Calculations on N-site O (next to 5 Al and 1 Ga) in tetragonal GaAl$_2$N$_3$ [P4/nmm] (site fraction 1/24) with DFT-r2SCAN yield a substitutional energy of -1.04 eV.
With WC, we obtain for Ca-site Sc in trigonal SrCaSi$_4$ [P$\bar{3}$m1] (site fraction 1/4) (remark: doubtful: it includes the strain energy of another functional's geometry) a substitutional energy of 0.30 eV.
With PET-OMAD-S (machine-learned potential), we obtain for Se-site S (6-fold site) in rhombohedral Sb$_{10}$Se$_3$ [R$\bar{3}$m] (site fraction 1/12) (remark: doubtful: it includes the strain energy of another functional's geometry) a substitutional energy of 0.09 eV.
Calculations on Hf-site vanadium (site 1 of 2) in rhombohedral Hf$_4$Zr$_2$C$_5$ [R$\bar{3}$m] (site fraction 1/12) with PET-OMAD-S (machine-learned potential) yield a substitutional energy of -0.30 eV.
Calculations on P-site Si in cubic Ag$_3$PSe$_4$ [P$\bar{4}$3n] (site fraction 1/4) with mBEEF (remark: doubtful: it includes the strain energy of another functional's geometry) yield a substitutional energy of -1.01 eV.
Calculations on Ni-site Pd (site 3 of 3) in rhombohedral PtNi$_3$O$_6$ [R3] (site fraction 1/12) with r²SCAN+rVV10 yield a substitutional energy of 1.88 eV.
With DFT-PBEsol, we obtain for Ag-site Pb in orthorhombic AgMnTiS$_4$ [Imma] (site fraction 1/4) a substitutional energy of 0.43 eV.
Calculations on Ca-site Zr in hexagonal CaYS$_2$ [P6$_3$/mmc] (site fraction 1/8) with mBEEF (remark: doubtful: it includes the strain energy of another functional's geometry) yield a substitutional energy of 2.06 eV.
With BEEF-vdW, we obtain for Al-site Tl in tetragonal La$_5$Ag$_4$Al [P4/mmm] (site fraction 1/4) (remark: doubtful: it includes the strain energy of another functional's geometry) a substitutional energy of 0.11 eV.
Calculations on Cu-site Zn in rhombohedral SrNiCuGa [R3m] (site fraction 1/8) with r²SCAN+SOC (remark: doubtful: it includes the strain energy of another functional's geometry) yield a substitutional energy of -0.21 eV.
Calculations on H-site F (site 1 of 3) in orthorhombic FrRb$_4$H$_5$ [Immm] (site fraction 1/15) with DFT-HSE06 yield a substitutional energy of -5.03 eV.
Calculations on Zn-site C in ZnGa$_2$O$_4$ spinel (site fraction 1/4) with WC (remark: doubtful: it includes the strain energy of another functional's geometry) yield a substitutional energy of 6.29 eV.
With rVV10, we obtain for Se-site I in tetragonal BeSe [P4/nmm] (site fraction 1/16) a substitutional energy of 2.55 eV.
With DFT-r2SCAN, we obtain for Hf-site Ti (16-fold site) in monoclinic HfCr$_3$ [C2/m] (site fraction 1/9) a substitutional energy of 0.02 eV.
With DFT-PBEsol, we obtain for Y on a lattice site in body-centered cubic Au (site fraction 1/32) (remark: doubtful) a substitutional energy of -2.60 eV.
Calculations on Mg-site Li (site 3 of 5) in hexagonal Mg$_{15}$Sc [P$\bar{6}$m2] (site fraction 1/45) with DFT-r2SCAN yield a substitutional energy of 0.08 eV.
With DFT-r2SCAN, we obtain for Pd-site Pt in cubic Cs$_2$PbPdCl$_6$ [Fm$\bar{3}$m] (site fraction 1/4) a substitutional energy of 0.84 eV.
Calculations on Se-site Cl (site 2 of 4) in trigonal TaWSe$_2$Te$_2$ [P3m1] (site fraction 1/12) with MACE-MPA-0 (machine-learned potential) (remark: doubtful: it includes the strain energy of another functional's geometry) yield a substitutional energy of -0.54 eV.
With MACE-MPA-0 (machine-learned potential), we obtain for Rh-site Co in tetragonal Y$_4$Rh [I$\bar{4}$2d] (site fraction 1/6) (remark: doubtful) a substitutional energy of 1.29 eV.
Calculations on S-site N (next to 2 Mo and 1 W) in a sheet of WMoS$_2$Se$_2$ (site fraction 1/12) with r²SCAN+rVV10 yield a substitutional energy of 1.97 eV.
Calculations on Ir-site Ru in cubic V$_6$IrNi [Pm$\bar{3}$] (site fraction 1/4) with r²SCAN+rVV10 yield a substitutional energy of 0.93 eV.
With MACE-MPA-0 (machine-learned potential), we obtain for Ru substituting for Pt in RhPtNiGa [F-43m] (1 in 8) a substitutional energy of 0.81 eV.
With DFT-r2SCAN, we obtain for Ni-site In in cubic Ni$_2$GeO$_4$ [Fd$\bar{3}$m] (site fraction 1/8) a substitutional energy of 0.86 eV.
With r²SCAN+D3(BJ)-ATM, we obtain for C-site Cl in orthorhombic Hf$_3$CSb [Cmcm] (site fraction 1/6) a substitutional energy of 1.54 eV.